{"formula": "monoclinic Hf4Zn2Cd5", "sg": "P2/m, #10", "case": "on the lattice of Hf4Zn2In5", "xc": "r2SCAN meta-GGA", "mean nearest-neighbor separation [Å]": 2.797, "mean first-shell distance at the Cd site [Å]": 3.067}
{"formula": "orthorhombic Cs4Au2PBi", "sg": "Amm2, #38", "case": "on the lattice of Cs4Ag2PBi", "xc": "HSE06 hybrid DFT", "mean nearest-neighbor separation [Å]": 3.120, "mean first-shell distance at the Au site [Å]": 2.384}
{"formula": "rhombohedral Ba2Pt2Al(11-20) surface", "sg": "R-3m, #166", "case": "4.4 Å film", "xc": "r2SCAN meta-GGA", "mean nearest-neighbor separation [Å]": 2.708, "distance between the top and bottom atomic planes of the slab [Å]": 3.486, "minimum nearest-neighbour distance [Å]": 2.480}
{"formula": "orthorhombic KGa(010) surface", "sg": "Pnma, #62", "case": "8.9 Å film", "xc": "DFT (PBEsol)", "mean nearest-neighbor separation [Å]": 2.920, "distance between the top and bottom atomic planes of the slab [Å]": 6.921, "minimum nearest-neighbour distance [Å]": 2.370}
{"formula": "tetragonal ZrCoGe(100) surface", "sg": "P4/nmm, #129", "case": "13.3 Å film", "xc": "r2SCAN meta-GGA", "mean nearest-neighbor separation [Å]": 2.470, "distance between the top and bottom atomic planes of the slab [Å]": 11.79, "minimum nearest-neighbour distance [Å]": 2.317}
{"formula": "MgZn3O4", "case": "(100) film, about 11 Å thick, with Cu for the outermost Zn", "xc": "DFT (PBEsol)", "mean nearest-neighbor separation [Å]": 2.071, "vertical height h between the lowest and highest atoms [Å]": 8.623, "minimum distance d_min from a substitution site to any atom in the rest of the slab [Å]": 2.004}
{"formula": "hexagonal Ni6In2SnSb(11-20) surface", "sg": "P-6m2, #187", "case": "4.1 Å film", "xc": "r2SCAN meta-GGA", "mean nearest-neighbor separation [Å]": 2.470, "distance between the top and bottom atomic planes of the slab [Å]": 2.693, "minimum nearest-neighbour distance [Å]": 2.401}
{"formula": "monoclinic Ti3N4 (titanium(IV) nitride)", "sg": "C2/m, #12", "case": "on the lattice of Hf3N4", "xc": "r2SCAN meta-GGA", "mean nearest-neighbor separation [Å]": 2.018, "average of the 6 shortest interatomic distances from the Ti site [Å]": 2.183}
{"formula": "TiRuRhIn", "sg": "F-43m", "case": "(110) surface, 8.8 Å film", "xc": "r2SCAN meta-GGA", "mean nearest-neighbor separation [Å]": 2.564, "distance between the top and bottom atomic planes of the slab [Å]": 7.400, "minimum nearest-neighbour distance [Å]": 2.488}
{"formula": "monoclinic ordered HfTe0.75Se1.25", "sg": "Pm, #6", "case": "on the lattice of Pt4Te3Se5", "xc": "r2SCAN meta-GGA", "mean nearest-neighbor separation [Å]": 2.623, "average of the 6 shortest interatomic distances from the Hf site [Å]": 2.654}
{"formula": "chalcopyrite zinc silicon phosphide", "case": "+1.6% biaxial strain in the (001) plane, other dimensions held", "xc": "HSE06 hybrid DFT", "mean nearest-neighbor separation [Å]": 2.308, "shortest P–neighbor distance in the first coordination shell [Å]": 2.273, "distance from phosphorus to the furthest atom in its first coordination sphere [Å]": 2.412}
{"formula": "Ag3Al", "sg": "C2/m", "case": "(100) surface, 6.0 Å film", "xc": "r2SCAN meta-GGA", "mean nearest-neighbor separation [Å]": 2.776, "distance between the top and bottom atomic planes of the slab [Å]": 4.455, "minimum nearest-neighbour distance [Å]": 2.759}
{"formula": "cubic ordered Ba0.75Ca0.25", "sg": "Pm-3m, #221", "case": "on the lattice of Ba3Sr", "xc": "DFT (PBEsol)", "mean nearest-neighbor separation [Å]": 4.330, "average of the 12 shortest interatomic distances from the Ca site [Å]": 4.330}
{"formula": "monoclinic VCr2", "sg": "P2_1/m, #11", "case": "on the lattice of VMo2", "xc": "r2SCAN meta-GGA", "mean nearest-neighbor separation [Å]": 2.550, "average of the 14 shortest interatomic distances from the Cr site [Å]": 2.842}
{"formula": "tetragonal CuNiGaAl", "sg": "P4mm, #99", "case": "on the lattice of PdNiGaAl", "xc": "r2SCAN meta-GGA", "mean nearest-neighbor separation [Å]": 2.540, "average of the 14 shortest interatomic distances from the Cu site [Å]": 2.770}
{"formula": "2H-ScCuO2", "sg": "P63/mmc", "case": "+2% uniaxial strain along [0001], other dimensions held", "xc": "r2SCAN meta-GGA", "mean nearest-neighbor separation [Å]": 1.920, "shortest O–neighbor distance in the first coordination shell [Å]": 1.850, "distance from oxygen to the furthest atom in its first coordination sphere [Å]": 1.850}
{"formula": "hexagonal PdSn(10-10) surface", "sg": "P6_3/mmc, #194", "case": "3.5 Å film", "xc": "r2SCAN meta-GGA", "mean nearest-neighbor separation [Å]": 2.619, "distance between the top and bottom atomic planes of the slab [Å]": 1.734, "minimum nearest-neighbour distance [Å]": 2.619}
{"formula": "trigonal PbTeWO6", "sg": "P3, #143", "xc": "r2SCAN meta-GGA", "remark": "doubtful: two programs disagree under PBEsol", "mean nearest-neighbor separation [Å]": 1.911}
{"formula": "tetragonal CdSn4Se5(100) surface", "sg": "I4/mmm, #139", "case": "8.4 Å film", "xc": "r2SCAN meta-GGA", "mean nearest-neighbor separation [Å]": 2.745, "distance between the top and bottom atomic planes of the slab [Å]": 8.626, "minimum nearest-neighbour distance [Å]": 2.618}
{"formula": "rhombohedral Zr2Ti5C3N4", "sg": "R3m, #160", "case": "+2.4% biaxial strain in the (0001) plane, other dimensions held", "xc": "r2SCAN meta-GGA", "mean nearest-neighbor separation [Å]": 2.206, "shortest Zr–neighbor distance in the first coordination shell [Å]": 2.266, "distance from zirconium to the furthest atom in its first coordination sphere [Å]": 2.350}